First-principles data

Crystal & Space group & Case & Theory & Result & experimental value \\
\hline
scheelite-type GdLiF4 & - & - & r²SCAN, at 300 K with vibrations & volume per atom 12.6 Å^3/atom & - \\
Rh & - & (0001)-oriented slab, ~13 Å thick, outermost Rh replaced by Ru & PBEsol & mean distance to the closest neighbouring atom 2.625 Å; vertical distance between the top and bottom atoms 10.81 Å; distance from a substituted site to the nearest host atom in the film 2.599 Å & - \\
rhombohedral Al7Au3Y & R-3c, no. 167 & - & r2SCAN & unscreened plasma frequency 3.53 eV; Fermi velocity vF (rms) 6.92 ×10⁵ m/s; ρ0λ product 28.8 ×10⁻¹⁶ Ω m²; minimum unscreened plasma frequency 2.11 eV; highest plasma frequency ωp in any direction 4.06 eV; ρ0λ along the best axis 22.5 ×10⁻¹⁶ Ω m² & - \\
triclinic MoVCrO7 & P-1, no. 2 & - & r²SCAN+U & number of electrons in occupied 2p states per O atom 4.8; O 2p-band center vs. VBM (occupied states) -3.11 eV & - \\
rhombohedral SiO2 & R32, no. 155 & - & r²SCAN, of the electrons alone, at long wavelengths & birefringence 0.015; refractive index 1.429 & SiO2 (quartz, P3121): size of the birefringence 0.00906 (single crystal, at 632.8 nm), refractive index 1.544 (at 589 nm, birefringent) \\
orthorhombic Pd6Mg5Si & Cmmm, no. 65 & - & r2SCAN & bulk elastic modulus 110 GPa & - \\
orthorhombic VAgK2Se4 & Fddd, no. 70 & (100) facet, 4.4 Å thick film & r2SCAN & calculated energy band gap 0.29 eV & - \\
tetragonal MnV2 & I4/mmm, no. 139 & - & OFR2 & heat of formation -0.26 eV/atom & - \\